Simulation summary

NdAu2Al2 [P4/nmm] by DFT-r2SCAN => volume of the conventional unit cell (Z = 2) 201.7 Å³
Sr2OPo [P4/nmm] by BEEF-vdW => volume of the conventional unit cell 236.4 Å³, number of atoms in the cell 8, volume per atom 29.55 Å³
WB4 [Immm] by DFT-r2SCAN => volume of the conventional unit cell (Z = 2) 85.50 Å³
IrCuAl6 [P-6m2] by DFT-PBEsol => volume of the conventional unit cell (8 atoms) 122.2 Å³